{"formula": "Ca2Pd3Cu", "sg": "R-3m", "xc": "r²SCAN", "unit cell volume (hexagonal axes) [Å³]": 327.6, "number of atoms in the cell": 18, "volume per atom [Å³]": 18.20}
{"formula": "Na₃K₂H₅", "sg": "C2/m", "xc": "r²SCAN", "unit cell volume [Å³]": 346.2, "number of formula units Z": 2, "volume per atom [Å³]": 17.31}